[r2SCAN+U] Ag6Mo2O9 (space group R-3m): volume of the conventional unit cell (hexagonal axes) = 773.2 Å³, number of atoms in the cell = 51
[DFT (r2SCAN)] Ca3Ni4Ge4N3 (space group I4/mmm): volume of the conventional unit cell = 411.9 Å³, number of formula units Z = 2, volume per atom = 14.71 Å³
[DFT (PBEsol)] Ni3PdGeSi3 (space group Pm): volume of the conventional unit cell (8 atoms) = 102.7 Å³
[DFT (PBE)] Sr2ZrTiO6 (space group Amm2): volume of the conventional unit cell (20 atoms) = 273.3 Å³
[DFT (r2SCAN)] IrCu3 (space group R-3m): volume of the conventional unit cell (hexagonal axes, Z = 3) = 149.0 Å³
[DFT (r2SCAN)] Pt4B3 (space group C2/c): volume of the conventional unit cell (Z = 4) = 343.1 Å³
[DFT (r2SCAN)] Mn4FeCo10Ge5 (space group I4/m): volume of the conventional unit cell (40 atoms) = 460.0 Å³
[DFT (r2SCAN)] Ti5VGe2B (space group Amm2): volume of the conventional unit cell (18 atoms) = 262.1 Å³